First-principles data

Formula; Space group; Functional; POP share of the total electron scattering rate at 600 K (pure crystal) [%]; n-type power factor anisotropy at 600 K (AMSET, best-axis peak over worst-axis value at the same doping); (S²σ)_max along the best-performing axis (n-type, T = 600 K, AMSET) [μW/(cm K²)]; Electron conductivity σn at 600 K (10¹⁹ electrons/cm³, AMSET) [S/cm]; AMSET-calculated mobility at 600 K for an electron concentration of 10¹⁹ cm⁻³ [cm²/(V s)]
Cu2InBS4; I-4; AMSET without the carriers' screening of phonons (r2SCAN's bands fitted to HSE06's, with spin-orbit coupling); 92; 1.2; 5.9; 113; 70
BaHfN2; #129; AMSET without the carriers' screening of phonons (r2SCAN's bands fitted to HSE06's, with spin-orbit coupling); 94; 15.0; 7.9; 31; 19